Compound; Symmetry; System; Functional; Remark; Result
tetragonal Nb2MnPd; No. 123; -; r2SCAN; -; "convex hull distance ΔE_hull 129 meV/atom; cohesive energy per atom 5.19 eV/atom; DOS(EF) 0.47 per eV per atom; Sommerfeld constant without mass enhancement 4.40 mJ/(mol K²); density ρ 8.94 g/cm^3"
orthorhombic Sc3Ir; No. 62; -; r2SCAN; -; "convex hull distance ΔE_hull 36 meV/atom; cohesive energy per atom 5.47 eV/atom; DOS(EF) 0.59 per eV per atom; Sommerfeld constant without mass enhancement 5.60 mJ/(mol K²); density ρ 6.35 g/cm^3; DFT+SOC formation energy -0.664 eV/atom"
monoclinic Sr3Ga4Ge4; No. 12; -; r2SCAN; -; "convex hull distance ΔE_hull 50 meV/atom; cohesive energy per atom 3.42 eV/atom; DOS(EF) 0.24 per eV per atom; Sommerfeld constant without mass enhancement 6.4 mJ/(mol K²); density ρ 5.31 g/cm^3"
cubic TiCrRuGa; No. 216; -; r2SCAN; -; "convex hull distance ΔE_hull 0.0 meV/atom; cohesive energy per atom 4.85 eV/atom; DOS(EF) 0.04 per eV per atom; Sommerfeld constant without mass enhancement 0.36 mJ/(mol K²); density ρ 7.96 g/cm^3"
Ca2CoPtN; P4/mmm; -; r2SCAN; -; "convex hull distance ΔE_hull 43 meV/atom; cohesive energy per atom 4.64 eV/atom; DOS(EF) 0.03 per eV per atom; Sommerfeld constant without mass enhancement 0.40 mJ/(mol K²); density ρ 6.63 g/cm^3; DFT+SOC formation energy -0.740 eV/atom"
hexagonal Tl5Cd3Cl12; No. 189; -; r²SCAN+rVV10; -; "convex hull distance ΔE_hull 46 meV/atom; cohesive energy per atom 2.85 eV/atom; DOS(EF) 0.26 per eV per atom; Sommerfeld constant without mass enhancement 12.0 mJ/(mol K²); density ρ 5.48 g/cm^3; DFT+SOC formation energy -1.231 eV/atom"
tetragonal BaYPdNiO5; No. 99; lattice fixed to that of BaYCuNiO5; PBEsol+DMFT; -; electronic specific-heat coefficient γ 15.534 mJ/(mol K²)
hexagonal Zr6MnSn2; No. 189; at p = 8 GPa; PBEsol+DMFT; -; electronic specific-heat coefficient γ 26.649 mJ/(mol K²)
monoclinic ZnNi2GeO5; No. 11; -; PET-OMat, harmonic, at constant volume, on a structure that the potential relaxed and DFT didn't; -; constant-volume heat capacity CV at 298 K (MLIP, harmonic approximation) 175.5 J/(mol K)
cubic Ni8RhSe8; No. 225; -; r2SCAN; -; "convex hull distance ΔE_hull 8 meV/atom; cohesive energy per atom 4.04 eV/atom; DOS(EF) 0.82 per eV per atom; Sommerfeld constant without mass enhancement 32.8 mJ/(mol K²); density ρ 6.91 g/cm^3"
Zr6FeCu; I4/mmm; -; r2SCAN; -; "convex hull distance ΔE_hull 61 meV/atom; cohesive energy per atom 5.36 eV/atom; DOS(EF) 0.70 per eV per atom; Sommerfeld constant without mass enhancement 13.12 mJ/(mol K²); density ρ 6.95 g/cm^3"
triclinic LaAu6Al3; No. 1; -; r2SCAN; -; "convex hull distance ΔE_hull 46 meV/atom; cohesive energy per atom 4.06 eV/atom; DOS(EF) 0.30 per eV per atom; Sommerfeld constant without mass enhancement 7.2 mJ/(mol K²); density ρ 11.9 g/cm^3; DFT+SOC formation energy -0.557 eV/atom"
orthorhombic Hf2AuC; No. 63; -; r2SCAN; -; "convex hull distance ΔE_hull 5 meV/atom; cohesive energy per atom 6.78 eV/atom; DOS(EF) 0.50 per eV per atom; Sommerfeld constant without mass enhancement 4.68 mJ/(mol K²); density ρ 14.65 g/cm^3; DFT+SOC formation energy -0.857 eV/atom"
monoclinic Mg2Ni2Sn; No. 15; -; r2SCAN; -; "convex hull distance ΔE_hull 59 meV/atom; cohesive energy per atom 3.38 eV/atom; DOS(EF) 0.49 per eV per atom; Sommerfeld constant without mass enhancement 5.75 mJ/(mol K²); density ρ 5.69 g/cm^3; DFT+SOC formation energy -0.178 eV/atom"
orthorhombic CsCoS2; No. 71; [001] axis strained uniaxially by -3.6%; PBEsol+DMFT; -; electronic specific-heat coefficient γ 20.576 mJ/(mol K²)
In3Ga4Sn2; P-1; -; r2SCAN; -; "convex hull distance ΔE_hull 101 meV/atom; cohesive energy per atom 2.68 eV/atom; DOS(EF) 0.38 per eV per atom; Sommerfeld constant without mass enhancement 8.01 mJ/(mol K²); density ρ 6.62 g/cm^3; DFT+SOC formation energy 0.102 eV/atom"
LaPd3O4; Pm-3n; -; r2SCAN; -; "convex hull distance ΔE_hull 31 meV/atom; cohesive energy per atom 4.99 eV/atom; DOS(EF) 0.39 per eV per atom; Sommerfeld constant without mass enhancement 7.28 mJ/(mol K²); density ρ 8.38 g/cm^3"
LiAmTiO4; P4/nmm; -; r2SCAN; -; "convex hull distance ΔE_hull 55 meV/atom; cohesive energy per atom 5.94 eV/atom; DOS(EF) 0.14 per eV per atom; Sommerfeld constant without mass enhancement 2.24 mJ/(mol K²); density ρ 7.23 g/cm^3; DFT+SOC formation energy -3.113 eV/atom"
monoclinic tricalcium uranate (Ca3UO6); No. 14; -; r2SCAN; -; "constant-volume heat capacity at 50 K 34 J/(mol K); constant-volume heat capacity at 100 K 92 J/(mol K); constant-volume heat capacity at 200 K 170 J/(mol K); constant-volume heat capacity at 298 K 204 J/(mol K); constant-volume heat capacity at 600 K 236 J/(mol K); constant-volume heat capacity at 1000 K 244 J/(mol K)"
amorphous As37S39Se24; -; -; r²SCAN+rVV10; a learned potential made the glass; "vibrational entropy at 300 K 4.46 k_B per atom; energy of zero-point motion 33.2 meV/atom"
orthorhombic NbW3; No. 71; -; PET-OMAD-S (machine-learned potential); -; "lowest optical-branch frequency at the BZ center (negative for an imaginary mode) 142.7 cm-1; orientation-averaged linear thermal expansion coefficient αL(300 K) 4.944 ×10⁻⁶ K⁻¹; macroscopic Grüneisen parameter at 300 K 1.569; molar heat capacity at constant pressure and 300 K 95.16 J/(mol K); entropy (298.15 K) 131.12 J/(mol K)"
orthorhombic TaRuCoAl; No. 47; -; PBEsol+DMFT; -; electronic specific-heat coefficient γ 14.076 mJ/(mol K²)
cubic MgZr3N; No. 221; -; r2SCAN; -; "constant-volume heat capacity at 50 K 25.0 J/(mol K); constant-volume heat capacity at 100 K 62.5 J/(mol K); constant-volume heat capacity at 200 K 96.5 J/(mol K); constant-volume heat capacity at 298 K 109.5 J/(mol K); constant-volume heat capacity at 600 K 120.5 J/(mol K); constant-volume heat capacity at 1000 K 123.0 J/(mol K)"
tetragonal Sr4Ag2O; No. 139; -; r2SCAN; -; "convex hull distance ΔE_hull 80 meV/atom; cohesive energy per atom 3.19 eV/atom; DOS(EF) 0.35 per eV per atom; Sommerfeld constant without mass enhancement 5.74 mJ/(mol K²); density ρ 4.63 g/cm^3"